crystal & space group & method & result & experimental value \\
\hline
Nb2CN & P3m1 & DFT-PBEsol & ρλ figure of merit for basal-plane transport 12.95 10⁻¹⁶ Ω m²; c-axis resistivity–mean free path product 5.550 10⁻¹⁶ Ω m² & - \\
NaEuW2O6 & Fm-3m & DFT (r2SCAN) & E_f -2.4 eV atom⁻¹ & - \\
Cs2 F6 Sn1 & P-3m1, #164 & DFT (r2SCAN) & calculated Eg^dir 6.65 eV & - \\
SrPd2H2 & I-4m2 & DFT-PBEsol & calculated density 7.50 g/cm3; electronic density of states at the Fermi level N(EF) 0.29 per eV per atom & - \\
Co2 Fe1 Pt1 & P4/mmm, #123 & DFT (r2SCAN) & calculated density 12.30 g/cm3; signed distance to the hull of all other phases (positive above) 49 meV per atom; cohesive energy per atom 5.11 eV atom⁻¹; electronic density of states at the Fermi level N(EF) 0.72 per eV per atom & - \\
alpha-MnS & - & r2SCANh & maximum on-site magnetic moment 4.40 μ_B; magnetization 0.00 T; ferromagnetic stabilization energy relative to the lowest competing magnetic order -80 meV per magnetic atom & ordered moment 5 μB (α, for Mn, 4.2 K) \\
Ge2 Mg1 O4 & P2/m, #10 & DFT (r2SCAN) & magnetic moment per atom 0.0 μB/atom & - \\
Nb1 S6 Ti1 & Cm, #8 & r2SCAN+D4 & magnetic moment per atom 0.0 μB/atom & - \\